DFT results

Ca2Ga4InPt3 (P-4m2, no. 115) by r2SCAN => ΔE_hull 51 meV/atom, E_coh per atom 4.31 eV atom⁻¹, electronic density of states at the Fermi level N(EF) 0.44 per eV per atom, unrenormalized Sommerfeld coefficient γ0 10.3 mJ/(mol K²), ρ 8.99 g cm⁻³, formation enthalpy with spin-orbit coupling -0.794 eV atom⁻¹
AcInPb2Te4 (I-4m2, no. 119) by r²SCAN+rVV10 => ΔE_hull 63 meV/atom, E_coh per atom 3.68 eV atom⁻¹, electronic density of states at the Fermi level N(EF) 0.03 per eV per atom, unrenormalized Sommerfeld coefficient γ0 0.56 mJ/(mol K²), ρ 7.35 g cm⁻³, formation enthalpy with spin-orbit coupling -0.793 eV atom⁻¹
NpPaPu2S4 (P2/m, no. 10) by r2SCAN => ΔE_hull 0.0 meV/atom, E_coh per atom 5.68 eV atom⁻¹, electronic density of states at the Fermi level N(EF) 0.65 per eV per atom, unrenormalized Sommerfeld coefficient γ0 12.32 mJ/(mol K²), ρ 10.25 g cm⁻³, formation enthalpy with spin-orbit coupling -2.005 eV atom⁻¹
B8Ru6Ta7 (P6/m, no. 175) by r2SCAN => ΔE_hull 0.0 meV/atom, E_coh per atom 7.52 eV atom⁻¹, electronic density of states at the Fermi level N(EF) 0.43 per eV per atom, unrenormalized Sommerfeld coefficient γ0 21.2 mJ/(mol K²), ρ 13.34 g cm⁻³, formation enthalpy with spin-orbit coupling -0.708 eV atom⁻¹
AuIn4Pd15 (P4/mmm, no. 123) by r2SCAN => ΔE_hull 23 meV/atom, E_coh per atom 4.12 eV atom⁻¹, electronic density of states at the Fermi level N(EF) 0.69 per eV per atom, unrenormalized Sommerfeld coefficient γ0 32.4 mJ/(mol K²), ρ 11.78 g cm⁻³, formation enthalpy with spin-orbit coupling -0.396 eV atom⁻¹
Y3CuIn3Ge2 (P-62m) by r2SCAN => ΔE_hull 47 meV/atom, E_coh per atom 4.13 eV atom⁻¹, electronic density of states at the Fermi level N(EF) 0.41 per eV per atom, unrenormalized Sommerfeld coefficient γ0 8.64 mJ/(mol K²), ρ 6.88 g cm⁻³
AlCuPd14 (Amm2, no. 38) by r2SCAN => ΔE_hull 32 meV/atom, E_coh per atom 4.21 eV atom⁻¹, electronic density of states at the Fermi level N(EF) 1.10 per eV per atom, unrenormalized Sommerfeld coefficient γ0 41.6 mJ/(mol K²), ρ 11.18 g cm⁻³
Co9Cr2Fe (P4/mmm, no. 123) by r2SCAN => ΔE_hull 157 meV/atom, E_coh per atom 4.39 eV atom⁻¹, electronic density of states at the Fermi level N(EF) 0.84 per eV per atom, unrenormalized Sommerfeld coefficient γ0 23.6 mJ/(mol K²), ρ 8.61 g cm⁻³
V2Fe3Al3 (Immm) by r2SCAN => ΔE_hull 64 meV/atom, E_coh per atom 4.48 eV atom⁻¹, electronic density of states at the Fermi level N(EF) 0.50 per eV per atom, unrenormalized Sommerfeld coefficient γ0 9.36 mJ/(mol K²), ρ 5.67 g cm⁻³
O4Pu3Te (P4/mmm, no. 123) by r2SCAN => ΔE_hull 0.0 meV/atom, E_coh per atom 6.10 eV atom⁻¹, electronic density of states at the Fermi level N(EF) 0.77 per eV per atom, unrenormalized Sommerfeld coefficient γ0 14.56 mJ/(mol K²), ρ 10.87 g cm⁻³, formation enthalpy with spin-orbit coupling -3.197 eV atom⁻¹
Cr3W4 (I4/mmm, no. 139) by r2SCAN => ΔE_hull 172 meV/atom, E_coh per atom 5.88 eV atom⁻¹, electronic density of states at the Fermi level N(EF) 0.36 per eV per atom, unrenormalized Sommerfeld coefficient γ0 6.02 mJ/(mol K²), ρ 14.73 g cm⁻³, formation enthalpy with spin-orbit coupling 0.179 eV atom⁻¹
AmAt3 (R-3, no. 148) by r²SCAN+rVV10 => ΔE_hull 25 meV/atom, electronic density of states at the Fermi level N(EF) 0.72 per eV per atom, unrenormalized Sommerfeld coefficient γ0 6.80 mJ/(mol K²), ρ 7.81 g cm⁻³, formation enthalpy with spin-orbit coupling -1.003 eV atom⁻¹